monoclinic Nb6C5 (space group C2/m), dilute Zr dopant | DFT (r2SCAN) | heat of solution of Zr -1.99 eV | heat of solution of Zr at saturation -0.07 eV | change of volume by one atom of Zr 3.0 Å³